Calculated properties

## stannite-type Cu2CdGeTe4
MN15 results
volume of the conventional unit cell: 456.4 Å³
number of atoms in the cell: 16

## CuAlCl4 in I-4, #82
PBEsol results
volume of the conventional unit cell (Z = 2): 295.7 Å³

## LiInAlGeSb in R3m, #160
r2SCAN+rVV10 results
volume of the conventional unit cell (hexagonal axes): 363.9 Å³
number of formula units Z: 3

## Al5N3As2 in C2, #5
r2SCAN results
volume of the conventional unit cell: 285.8 Å³
number of atoms in the cell: 20

## La3Co4Si2B2Br in P4/mmm
r2SCAN results
volume of the conventional unit cell (Z = 1): 210.4 Å³

## Hf2ZrNb2N5 in R3m, #160
PET-OMat-S (machine-learned potential) results
volume of the conventional unit cell (hexagonal axes, 30 atoms): 345.4 Å³
volume per atom: 11.51 Å³

## CsRb2Np3O12 in R-3m, #166
r2SCAN results
volume of the conventional unit cell (hexagonal axes): 1024 Å³
number of atoms in the cell: 54

## YTi31C31H in P4mm, #99
r2SCAN results
volume of the conventional unit cell (64 atoms): 659.2 Å³

## K4CdP2 in R-3m, #166
PBEsol results
volume of the conventional unit cell (hexagonal axes, 21 atoms): 737.4 Å³

## D019 WIr3
optB86b-vdW results
volume of the conventional unit cell (8 atoms): 116.5 Å³

## RbUO3Cl in P21/m, #11
r2SCAN results
volume of the conventional unit cell: 254.9 Å³
number of formula units Z: 2

## Sn2CdO2Cl2 in C2/m, #12
rVV10 results
volume of the conventional unit cell: 302.0 Å³
number of formula units Z: 2

## PtRu2CoSi4 in Pm, #6
LDA results
volume of the conventional unit cell: 104.0 Å³
number of atoms in the cell: 8

## SrSi(AsO4)2 in C2/m
r2SCAN results
volume of the conventional unit cell: 301.0 Å³
number of formula units Z: 2

## BaTl2Te4 in P4/nbm, #125
r2SCAN+D3(BJ)-ATM results
volume of the conventional unit cell: 535.2 Å³
number of formula units Z: 2
volume per atom: 38.23 Å³

## CsHg(NO3)Cl2 in P63/mmc, #194
r2SCAN results
volume of the conventional unit cell: 350.7 Å³
number of formula units Z: 2

## Ga2B2N2SbAs in Cm
r2SCAN+SOC results
volume of the conventional unit cell (16 atoms): 222.1 Å³
volume per atom: 13.88 Å³

## Mn2Au3Sb3 in F-43m
r2SCAN+rVV10 results
volume of the conventional unit cell: 2151 Å³
number of atoms in the cell: 96

## RbAu2NbTe4 in P2, #3
HSE06 results
volume of the conventional unit cell (Z = 1): 300.7 Å³
volume per atom: 37.59 Å³

## Be4ThO6 in I-42m, #121
r2SCAN results
volume of the conventional unit cell (22 atoms): 199.3 Å³

## Ti4GeC2Bi in P-6m2, #187
PET-OMat-S (machine-learned potential) results
volume of the conventional unit cell (8 atoms): 118.5 Å³

## YTi2Ge2 in I4/mmm, #139
LDA results
volume of the conventional unit cell: 181.7 Å³
number of atoms in the cell: 10

## CaPb3 in Pm-3m
r2SCAN results
volume of the conventional unit cell (4 atoms): 118.6 Å³
volume per atom: 29.66 Å³

## AlPS4 in I222, #23
vdW-DF-C09 results
volume of the conventional unit cell: 278.7 Å³
number of formula units Z: 2
volume per atom: 23.22 Å³

## Sc3SeS in P2/m, #10
r2SCAN results
volume of the conventional unit cell (Z = 2): 207.6 Å³

## CoFBr in P21/m, #11
r2SCAN+rVV10 results
volume of the conventional unit cell: 111.0 Å³
number of atoms in the cell: 6

## CsLuSTe in R3m, #160
WC results
volume of the conventional unit cell (hexagonal axes): 375.0 Å³
number of atoms in the cell: 12

## C49 HfSi2 in Cmcm
AM05 results
volume of the conventional unit cell: 189.1 Å³
number of atoms in the cell: 12

## LiScSi2O6 in C2/c, #15
PBE results
volume of the conventional unit cell: 456.4 Å³
number of formula units Z: 4
volume per atom: 11.41 Å³

## Y8Au4MgInGa2 in P2/m, #10
PBEsol results
volume of the conventional unit cell (16 atoms): 372.4 Å³
volume per atom: 23.28 Å³

## TiNiPdCu in I-4m2, #119
r2SCAN results
volume of the conventional unit cell (8 atoms): 103.6 Å³
volume per atom: 12.95 Å³

## Sn2SiGeO8 in Pmmm, #47
r2SCAN results
volume of the conventional unit cell: 125.2 Å³
number of atoms in the cell: 12